Li3MnSb4O12 (P1) was studied in r2SCAN+U, where its average volume of lithium atoms by Bader partitioning equals 3.1 Å³, its average volume of manganese atoms by Bader partitioning equals 10.0 Å³, its average volume of antimony atoms by Bader partitioning equals 9.6 Å³ and its average volume of oxygen atoms by Bader partitioning equals 13.5 Å³. Within r2SCAN, the Ca-Pd-Zn compound CaPd₂Zn₁₀ (Fmmm, orthorhombic) is found to have an average volume of calcium atoms by Bader partitioning of 13.6 Å³, an average volume of palladium atoms by Bader partitioning of 18.4 Å³ and an average volume of zinc atoms by Bader partitioning of 15.4 Å³. Within r2SCAN+rVV10, nickel gallium telluride (NiGa₂Te₄) (P1, triclinic) is found to have an average volume of nickel atoms by Bader partitioning of 16.2 Å³, an average volume of gallium atoms by Bader partitioning of 18.1 Å³ and an average volume of tellurium atoms by Bader partitioning of 37.1 Å³. Ti5Ga2Sb (I4/mcm) was studied in r2SCAN, where its average volume of titanium atoms by Bader partitioning equals 13.1 Å³, its average volume of gallium atoms by Bader partitioning equals 21.4 Å³ and its average volume of antimony atoms by Bader partitioning equals 29.4 Å³. Within r2SCAN+rVV10, lanthanum iridium telluride (La₆IrTe₅) (C2/m, monoclinic) is found to have an average volume of lanthanum atoms by Bader partitioning of 24.2 Å³, an average volume of iridium atoms by Bader partitioning of 38.2 Å³ and an average volume of tellurium atoms by Bader partitioning of 43.0 Å³. Within r2SCAN+rVV10, magnesium mercury bromide (MgHgBr₂) (R-3m, rhombohedral) is found to have an average volume of magnesium atoms by Bader partitioning of 5.7 Å³, an average volume of mercury atoms by Bader partitioning of 45.6 Å³ and an average volume of bromine atoms by Bader partitioning of 37.4 Å³. Cs₂SeCl₄ (I4/mmm, tetragonal) was studied in r2SCAN+rVV10, where its average volume of cesium atoms by Bader partitioning equals 37.5 Å³, its average volume of selenium atoms by Bader partitioning equals 26.8 Å³ and its average volume of chlorine atoms by Bader partitioning equals 32.6 Å³. Within r2SCAN, lead nickel protactinium sulfide (Pb₂NiPaS₅) (Cmc2₁, orthorhombic) is found to have an average volume of lead atoms by Bader partitioning of 24.6 Å³, an average volume of nickel atoms by Bader partitioning of 12.8 Å³, an average volume of protactinium atoms by Bader partitioning of 18.8 Å³ and an average volume of sulfur atoms by Bader partitioning of 26.6 Å³. Within r2SCAN, the Mg-Ru-In compound Mg₂RuIn (Imm2, orthorhombic) is found to have an average volume of magnesium atoms by Bader partitioning of 6.0 Å³, an average volume of ruthenium atoms by Bader partitioning of 31.4 Å³ and an average volume of indium atoms by Bader partitioning of 26.7 Å³. Within r2SCAN+rVV10, copper nickel sulfide (CuNiS₄) (C2/c, monoclinic) is found to have an average volume of copper atoms by Bader partitioning of 13.6 Å³, an average volume of nickel atoms by Bader partitioning of 11.9 Å³ and an average volume of sulfur atoms by Bader partitioning of 20.4 Å³. Within r2SCAN, the Ca-Pt-Au compound CaPtAu₃ (Cmcm, orthorhombic) is found to have an average volume of calcium atoms by Bader partitioning of 13.6 Å³, an average volume of platinum atoms by Bader partitioning of 20.0 Å³ and an average volume of gold atoms by Bader partitioning of 22.5 Å³. magnesium zinc rhodium oxide (MgZnRhO₄) (Imma, orthorhombic) was studied in r2SCAN, where its average volume of magnesium atoms by Bader partitioning equals 4.4 Å³, its average volume of zinc atoms by Bader partitioning equals 10.8 Å³, its average volume of rhodium atoms by Bader partitioning equals 10.9 Å³ and its average volume of oxygen atoms by Bader partitioning equals 12.3 Å³. ZrPdZn (Cmcm) was studied in r2SCAN, where its average volume of zirconium atoms by Bader partitioning equals 14.4 Å³, its average volume of palladium atoms by Bader partitioning equals 21.9 Å³ and its average volume of zinc atoms by Bader partitioning equals 15.4 Å³. Within r2SCAN+rVV10, Cs₂IBr (R-3m, rhombohedral) is found to have an average volume of cesium atoms by Bader partitioning of 41.7 Å³, an average volume of iodine atoms by Bader partitioning of 63.2 Å³ and an average volume of bromine atoms by Bader partitioning of 49.4 Å³. Ag₃Rh(PO₄)₂ (C2/m, monoclinic) was studied in r2SCAN, where its average volume of silver atoms by Bader partitioning equals 17.6 Å³, its average volume of rhodium atoms by Bader partitioning equals 11.8 Å³, its average volume of phosphorus atoms by Bader partitioning equals 2.8 Å³ and its average volume of oxygen atoms by Bader partitioning equals 12.0 Å³. dysprosium iridium germanide (Dy₂Ir₃Ge₅) (Ibam, orthorhombic) was studied in r2SCAN, where its average volume of dysprosium atoms by Bader partitioning equals 16.3 Å³, its average volume of iridium atoms by Bader partitioning equals 22.1 Å³ and its average volume of germanium atoms by Bader partitioning equals 16.0 Å³. calcium scandium oxide (CaSc₄O₆) (Cmcm, orthorhombic) was studied in r2SCAN, where its average volume of calcium atoms by Bader partitioning equals 11.3 Å³, its average volume of scandium atoms by Bader partitioning equals 9.1 Å³ and its average volume of oxygen atoms by Bader partitioning equals 13.4 Å³. cesium copper cadmium fluoride (Cs₃CuCd₂F₉) (C2/m, monoclinic) was studied in r2SCAN+U, where its average volume of cesium atoms by Bader partitioning equals 30.2 Å³, its average volume of copper atoms by Bader partitioning equals 9.2 Å³, its average volume of cadmium atoms by Bader partitioning equals 14.0 Å³ and its average volume of fluorine atoms by Bader partitioning equals 14.0 Å³. Within r2SCAN+U, Gd₂CuPo₂O₆(SO₄)₂ (P-1, triclinic) is found to have an average volume of gadolinium atoms by Bader partitioning of 14.5 Å³, an average volume of copper atoms by Bader partitioning of 9.0 Å³, an average volume of polonium atoms by Bader partitioning of 18.4 Å³, an average volume of sulfur atoms by Bader partitioning of 3.5 Å³ and an average volume of oxygen atoms by Bader partitioning of 14.6 Å³. the Sr-Ru-Ga compound SrRuGa (P4/nmm, tetragonal) was studied in r2SCAN, where its average volume of strontium atoms by Bader partitioning equals 22.8 Å³, its average volume of ruthenium atoms by Bader partitioning equals 23.7 Å³ and its average volume of gallium atoms by Bader partitioning equals 24.8 Å³. Within r2SCAN, Ta3Mo2Fe (P4/mmm) is found to have an average volume of tantalum atoms by Bader partitioning of 15.3 Å³, an average volume of molybdenum atoms by Bader partitioning of 17.5 Å³ and an average volume of iron atoms by Bader partitioning of 14.8 Å³. Within r2SCAN+rVV10, yttrium scandium selenide (Y₂Sc₄Se₉) (P-3c1, trigonal) is found to have an average volume of yttrium atoms by Bader partitioning of 15.2 Å³, an average volume of scandium atoms by Bader partitioning of 10.9 Å³ and an average volume of selenium atoms by Bader partitioning of 34.2 Å³. the Mg-Hf-Zr compound Mg₃HfZr₃ (P6₃/m, hexagonal) was studied in r2SCAN, where its average volume of magnesium atoms by Bader partitioning equals 9.5 Å³, its average volume of hafnium atoms by Bader partitioning equals 32.1 Å³ and its average volume of zirconium atoms by Bader partitioning equals 32.2 Å³. Within r2SCAN, NiRhSi2 (P4mm) is found to have an average volume of nickel atoms by Bader partitioning of 12.0 Å³, an average volume of rhodium atoms by Bader partitioning of 16.4 Å³ and an average volume of silicon atoms by Bader partitioning of 10.6 Å³. C₈H₈Br₂N₂O₃ (Cc, monoclinic) was studied in r2SCAN+rVV10, where its average volume of carbon atoms by Bader partitioning equals 7.4 Å³, its average volume of hydrogen atoms by Bader partitioning equals 5.4 Å³, its average volume of oxygen atoms by Bader partitioning equals 16.1 Å³, its average volume of nitrogen atoms by Bader partitioning equals 13.9 Å³ and its average volume of bromine atoms by Bader partitioning equals 34.6 Å³. Within r2SCAN, the Sr-Pd compound SrPd (P6₃/mmc, hexagonal) is found to have an average volume of strontium atoms by Bader partitioning of 21.5 Å³ and an average volume of palladium atoms by Bader partitioning of 34.6 Å³. scandium cobalt antimonide (Sc₁₂Co₅Sb) (Immm, orthorhombic) was studied in r2SCAN, where its average volume of scandium atoms by Bader partitioning equals 14.0 Å³, its average volume of cobalt atoms by Bader partitioning equals 26.1 Å³ and its average volume of antimony atoms by Bader partitioning equals 40.8 Å³. Within r2SCAN, the Mn-Au-Al compound MnAuAl₂ (P4/mmm, tetragonal) is found to have an average volume of manganese atoms by Bader partitioning of 15.8 Å³, an average volume of gold atoms by Bader partitioning of 23.0 Å³ and an average volume of aluminum atoms by Bader partitioning of 10.4 Å³. the Zr-Pd-Sn compound Zr₄PdSn (P4/mcc, tetragonal) was studied in r2SCAN, where its average volume of zirconium atoms by Bader partitioning equals 19.8 Å³, its average volume of palladium atoms by Bader partitioning equals 23.8 Å³ and its average volume of tin atoms by Bader partitioning equals 27.1 Å³. Y3Rh2In3 (P-62m) was studied in r2SCAN, where its average volume of yttrium atoms by Bader partitioning equals 15.7 Å³, its average volume of rhodium atoms by Bader partitioning equals 25.7 Å³ and its average volume of indium atoms by Bader partitioning equals 27.9 Å³. Within r2SCAN, LaHfNi4Al2 (P-6m2) is found to have an average volume of lanthanum atoms by Bader partitioning of 22.6 Å³, an average volume of hafnium atoms by Bader partitioning of 13.7 Å³, an average volume of nickel atoms by Bader partitioning of 18.9 Å³ and an average volume of aluminum atoms by Bader partitioning of 8.9 Å³. Hf7Ni3 (P63mc) was studied in r2SCAN, where its average volume of hafnium atoms by Bader partitioning equals 17.8 Å³ and its average volume of nickel atoms by Bader partitioning equals 21.4 Å³.